Formula; Space group; Method; Remark; Energy relative to the composition-weighted average of YAgS2 and YAgTe2 in their P-421m forms [meV per atom]
YAgTeS; Cmm2; HSE; doubtful: it includes the strain energy of another functional's geometry; 30.02